ZrAl [P4/mmm, #123] by PET-MAD-S 1.6 (machine-learned potential) -> cell volume V 38.43 Å³, number of atoms in the cell 2, volume per atom 19.21 Å³
K$_{2}$PbZrTe$_{4}$ [P2/m, #10] by AM05 -> unit-cell volume 280.6 Å³, number of atoms in the cell 8, volume per atom 35.07 Å³
Ti$_{5}$NbN$_{6}$ [C2/m, #12] by PBEsol -> unit-cell volume (24 atoms) 228.1 Å³
Li$_{6}$In$_{5}$Al [P3m1, #156] by PBE -> conventional cell volume (Z = 1) 235.2 Å³
NbW [Cmme] by MACE-MPA-0 (machine-learned potential) -> unit cell volume (Z = 4) 136.7 Å³, volume per atom 17.08 Å³
δ-Y$_{2}$S$_{3}$ by LAK -> volume of the unit cell (Z = 6) 738.0 Å³, volume per atom 24.60 Å³
Ge$_{3}$C [C2/m, #12] by SevenNet-0 (machine-learned potential) -> cell volume V 278.1 Å³, number of atoms in the cell 16
In3PAsSb [Imm2] by PET-OMAD-S (machine-learned potential) -> volume of the unit cell (Z = 2) 350.7 Å³
ordered Mg$_{0.8}$Zn$_{0.2}$Te [R3m, #160] by PBEsol -> unit-cell volume (hexagonal axes) 967.9 Å³, number of atoms in the cell 30
K$_{3}$Au$_{3}$H$_{4}$F$_{2}$ [Cm, #8] by PBEsol -> conventional cell volume (Z = 2) 504.0 Å³
Cs$_{2}$TeCl$_{4}$IBr [I4mm, #107] by r2SCAN -> cell volume V 654.2 Å³, number of formula units Z 2, volume per atom 36.35 Å³
W$_{2}$MoS$_{4}$Se$_{2}$ [Cm, #8] by MACE-MPA-0+D3(BJ) (machine-learned potential) -> cell volume V 332.5 Å³, number of atoms in the cell 18, volume per atom 18.47 Å³
GeP$_{2}$S [Pmn2$_{1}$, #31] by r²SCAN+rVV10 -> conventional cell volume (Z = 2) 164.3 Å³
Ba$_{2}$C$_{2}$I [C2/c, #15] by SevenNet-0 (machine-learned potential) (remark: doubtful: it relaxed to a cell whose proportions differ from the given one's by over 8%) -> cell volume 657.2 Å³, number of atoms in the cell 20, volume per atom 32.86 Å³
AgCu$_{2}$I$_{4}$ [I$\bar{4}$, #82] by PBEsol -> unit cell volume 427.8 Å³, number of formula units Z 2
α-quartz GeO$_{2}$ [P3$_{2}$21, #154] by SevenNet-l3i5 (machine-learned potential) -> unit cell volume (9 atoms) 129.7 Å³